Crystal; Symmetry; Functional; Result
Ni2CoSi6; Cmcm; LDA; unit-cell volume (36 atoms) 450.7 Å³
B1 LaS; -; PET-MAD (a learned potential that was trained on r²SCAN), at its own relaxed structure and not DFT's; "unit-cell volume (Z = 4) 204.8 Å³; volume per atom 25.60 Å³"
NiPt2Nb; I4/mmm; rev-vdW-DF2; unit-cell volume (Z = 2) 117.4 Å³
SnAuAg7; Imm2; PBEsol; "unit-cell volume 311.7 Å³; number of atoms in the cell 18"
Ti2WS2Se4; P3m1; rev-vdW-DF2; unit-cell volume (Z = 1) 189.4 Å³
ZrSiC2; P3m1; PET-OMat-S (machine-learned potential); unit-cell volume (Z = 2) 107.9 Å³
AgPd3Hf2; P4mm; OFR2; "unit-cell volume 100.9 Å³; number of atoms in the cell 6"
CaBeTeO5; C2/c; r2SCAN; unit-cell volume (Z = 4) 363.2 Å³
TiNbPdAu; P4mm; r2SCAN; unit-cell volume (Z = 1) 66.48 Å³
CrKF6; R-3; r²SCAN+U; "unit-cell volume (hexagonal axes) 330.0 Å³; number of formula units Z 3"
HgCuSI; Pna21; r²SCAN+rVV10; unit-cell volume (Z = 4) 413.0 Å³
PtZr3C; Cmcm; r2SCAN; "unit-cell volume 354.0 Å³; number of atoms in the cell 20"
PdIr2Fe; R3m; MACE-MPA-0 (machine-learned potential); "unit-cell volume (hexagonal axes) 167.8 Å³; number of atoms in the cell 12"
Au4PtY5; P4/mmm; PET-OMat-S (machine-learned potential); "unit-cell volume (10 atoms) 229.9 Å³; volume per atom 22.99 Å³"
Pd7Fe; P63/mmc; r2SCAN; unit-cell volume (16 atoms) 235.2 Å³
ScInCu2O4; P-3m1; PBEsol; "unit-cell volume 104.6 Å³; number of atoms in the cell 8"